La9Si6O26 (P3) | r2SCAN | unit-cell volume: 590.8 Å³ | number of formula units Z: 1
Si5GeC6 (P31m) | LDA | conventional cell volume (12 atoms): 125.2 Å³
monoclinic ordered Rb$_{0.25}$Li$_{0.75}$GaH (No. 6) | PBEsol | unit cell volume (12 atoms): 217.2 Å³
tetragonal Ca3 Ho1 Pd4 (No. 123) | r2SCAN | conventional cell volume (8 atoms): 171.5 Å³ | volume per atom: 21.44 Å³
alpha-NaS | PBE | unit-cell volume (12 atoms): 274.4 Å³ | volume per atom: 22.86 Å³
BrCl (Cmcm) | HSE06+D3(BJ) (remark: doubtful: it relaxed to a cell whose proportions differ from the given one's by over 8%) | volume of the unit cell: 232.5 Å³ | number of atoms in the cell: 8 | volume per atom: 29.06 Å³
ZrN (P63/mmc) | PET-OMAD-S (machine-learned potential) | cell volume: 46.93 Å³ | number of atoms in the cell: 4 | volume per atom: 11.73 Å³
tetragonal Al3 Cu1 Ti2 W2 (No. 99) | LDA | cell volume V: 116.7 Å³ | number of atoms in the cell: 8 | volume per atom: 14.58 Å³
tetragonal Be1 O4 Zn3 (No. 115) | MACE-MPA-0+D3(BJ) (machine-learned potential) | cell volume V: 85.03 Å³ | number of atoms in the cell: 8 | volume per atom: 10.63 Å³
monoclinic Ag1 Cu1 Zn4 (No. 12) | PBEsol | volume of the unit cell: 165.2 Å³ | number of formula units Z: 2 | volume per atom: 13.77 Å³
monoclinic ordered Mg$_{0.5}$Cd$_{0.5}$S (No. 7) | optPBE-vdW | unit cell volume: 188.9 Å³ | number of atoms in the cell: 8
Rb2NaIrCl6 (I4/m) | HSE06 | unit cell volume (20 atoms): 534.5 Å³